{"formula": "AsSF", "sg": "P21", "xc": "HSE06+D3(BJ)", "conventional cell volume [Å³]": 114.1, "number of atoms in the cell": 6, "volume per atom [Å³]": 19.02}
{"formula": "Al2As3Ga4P3", "sg": "P-4m2", "xc": "GFN1-xTB (tight binding)", "conventional cell volume (Z = 1) [Å³]": 270.5, "volume per atom [Å³]": 22.54}